[TM] BeCuGaSe3 [Cm], ordering with Cm symmetry, 57% of pairs unlike (remark: doubtful: it includes the strain energy of another functional's geometry): energy relative to the Cm order with 71% unlike pairs = 32.35 meV/atom